We ran r2SCAN+U on PtCuTeO6 [C2/c] and found that its distance between the nearest tellurium and oxygen atoms is 1.93 Å, its distance between the nearest copper and oxygen atoms is 1.98 Å and its distance between the nearest platinum and oxygen atoms is 1.99 Å. When AgLuTe2 [P-3m1] is calculated with r2SCAN+rVV10, the ab-plane hole mass is 0.22 m0 and the effective hole mass along the crystallographic c axis is 0.64 m0. We ran r2SCAN+rVV10 on amorphous 72.8HfO2-15.6Y2O3-11.6SiO2 (mol%) (remark: a learned potential made the glass; this method failed its lab check; its conductivities tend to be low) and found that its 100 K thermal conductivity by the Allen-Feldman (AF) method is 0.404 W m-1 K-1, its 150 K thermal conductivity by the Allen-Feldman (AF) method is 0.554 W m-1 K-1, its 200 K thermal conductivity by the Allen-Feldman (AF) method is 0.666 W m-1 K-1, its 250 K thermal conductivity by the Allen-Feldman (AF) method is 0.745 W m-1 K-1, its 400 K thermal conductivity by the Allen-Feldman (AF) method is 0.871 W m-1 K-1 and its 500 K thermal conductivity by the Allen-Feldman (AF) method is 0.910 W m-1 K-1. When the B(Al) defect in sapphire (alumina) is calculated with r2SCAN with HSE06 band edges, the no. of unpaired e⁻ (charge +1) is 1, the no. of unpaired e⁻ (charge 0) is 0.00, the no. of unpaired e⁻ (charge -1) is 1 and the no. of unpaired e⁻ (charge -2) is 0.00.